- FeP4 [C2221]: DFT (r2SCAN) volume of the unit cell 281.5 Å³, number of atoms in the cell 20
- Nb2N [Pnnm, #58]: DFT (PBEsol) volume of the unit cell 79.14 Å³, number of formula units Z 2
- Ga2Si2O7 [P-1]: DFT (r2SCAN) volume of the unit cell (Z = 1) 120.9 Å³, volume per atom 10.99 Å³
- Gd3AlO [P-4m2, #115]: SevenNet-l3i5 (machine-learned potential) volume of the unit cell 109.7 Å³, number of atoms in the cell 5
- Cu2ZnSnTeSe3 [Cm, #8]: r2SCAN+rVV10 volume of the unit cell 385.0 Å³, number of atoms in the cell 16
- BaRh2O6 [P-31m, #162]: MACE-MPA-0 (machine-learned potential) volume of the unit cell (Z = 1) 140.1 Å³, volume per atom 15.57 Å³
- 3R-MoTe2 [R3m, #160]: r2SCAN+rVV10 volume of the unit cell (hexagonal axes, Z = 3) 233.2 Å³, volume per atom 25.92 Å³
- MgGaAlSe4 [I-4]: DFT (PBEsol) volume of the unit cell 350.2 Å³, number of formula units Z 2
- Sr3ScAu4 [Im-3m, #229]: DFT (r2SCAN) volume of the unit cell 399.0 Å³, number of formula units Z 2
- tetragonal ZrAl3: EAM (force field) volume of the unit cell 295.6 Å³, number of atoms in the cell 16, volume per atom 18.48 Å³
- Hf2V2SiGe [Cmmm, #65]: MACE-MPA-0 (machine-learned potential) volume of the unit cell 391.2 Å³, number of atoms in the cell 24, volume per atom 16.30 Å³
- Ga5AlP6 [Cm, #8]: GFN1-xTB (tight binding) volume of the unit cell (Z = 2) 535.5 Å³, volume per atom 22.31 Å³
- Ba2HfS4 [I4/mmm]: r2SCAN+rVV10 volume of the unit cell (Z = 2) 381.5 Å³
- InB3Sb4 [P-43m, #215]: r2SCAN+D4 volume of the unit cell 175.5 Å³, number of atoms in the cell 8
- Nb3Ti2Ge3 [P63/mcm]: DFT (PBEsol) volume of the unit cell (Z = 2) 254.2 Å³
- AuBeAl [F-43m, #216]: DFT (r2SCAN) volume of the unit cell (12 atoms) 193.0 Å³